Calculated properties

We ran r²SCAN+rVV10 on AlLa$_2$Sb$_4$ [P$\bar{4}$m2, tetragonal] and found that its total magnetic moment per formula unit is 0.00 μB.
When NiSr$_2$O$_3$F [I4mm, tetragonal] is calculated with r²SCAN (remark: the magnetic order is undecided), the total magnetic moment per formula unit is 1.00 μB.
We ran r²SCAN on Ca8Mg2NiPt [P-4m2] and found that its total magnetic moment per formula unit is 0.00 μB.
We ran r²SCAN on Ni$_4$Pt$_4$Fe$_5$ [I4/m, tetragonal] (remark: another spin order may be lower) and found that its total magnetic moment per formula unit is 19.43 μB.
When ScCuBaS$_3$ [Cmcm, orthorhombic] is calculated with HSE06, the total magnetic moment per formula unit is 0.00 μB.
We ran rev-vdW-DF2 on Sn$_2$Cs$_2$Se$_3$ [P2$_1$3, cubic] and found that its total magnetic moment per formula unit is 0.00 μB.
When Ti$_4$Li$_8$O$_{11}$ [P1, triclinic] is calculated with r²SCAN+U, the total magnetic moment per formula unit is 0.00 μB.
We ran WC on Pt$_3$Co [Pm$\bar{3}$m, cubic] and found that its total magnetic moment per formula unit is 2.74 μB.
When ThMnNa$_3$Cl$_9$ [R$\bar{3}$, rhombohedral] is calculated with r²SCAN+U+rVV10 (remark: the magnetic order is undecided), the total magnetic moment per formula unit is 5.00 μB.
When Hg$_2$(OH)F$_3$·H$_2$O [P2$_1$/m, monoclinic] is calculated with r²SCAN+rVV10, the total magnetic moment per formula unit is 0.00 μB.
When Nb$_2$S [P4/nmm, tetragonal] is calculated with r²SCAN+rVV10, the total magnetic moment per formula unit is 0.00 μB.
When Ta$_2$Hf$_3$Fe$_2$O$_{13}$ [Cm, monoclinic] is calculated with PBE, the total magnetic moment per formula unit is 0.00 μB.
When Ta$_3$Ba$_2$NaO$_{10}$ [I$\bar{4}$m2, tetragonal] is calculated with r²SCAN, the total magnetic moment per formula unit is 0.00 μB.
When Mn2AlIn [P4/mmm] is calculated with HSE06 (remark: another spin order may be lower), the total magnetic moment per formula unit is 8.32 μB.
When TiSCl [Pmmn, orthorhombic] is calculated with HSE06+D3, the total magnetic moment per formula unit is 0.00 μB.
We ran PBEsol on Pd$_5$VSi [P4/mmm, tetragonal] (remark: another spin order may be lower) and found that its total magnetic moment per formula unit is 1.33 μB.
When Al$_2$SrTe$_2$Se$_2$ [Cccm, orthorhombic] is calculated with r²SCAN+rVV10, the total magnetic moment per formula unit is 0.00 μB.
We ran r²SCAN+rVV10 on sodium ditungstate [Cmc2$_1$, orthorhombic] and found that its total magnetic moment per formula unit is 0.00 μB.
When La2InGe2 [P4/mbm] is calculated with r²SCAN, the total magnetic moment per formula unit is 0.00 μB.
We ran r²SCAN on WMo8 [I4/mmm] and found that its total magnetic moment per formula unit is 0.00 μB.
When Al$_6$ZnAs$_4$Se$_4$ [I$\bar{4}$2m, tetragonal] is calculated with r²SCAN+rVV10, the total magnetic moment per formula unit is 0.00 μB.
We ran r²SCAN+rVV10 on Be$_2$MgTe$_3$ [Cmc2$_1$, orthorhombic] and found that its total magnetic moment per formula unit is 0.00 μB.
We ran WC on MnCuO$_2$ [P$\bar{1}$, triclinic] and found that its total magnetic moment per formula unit is 0.00 μB.
We ran r²SCAN on RuVAs [Pnma, orthorhombic] and found that its total magnetic moment per formula unit is 0.00 μB.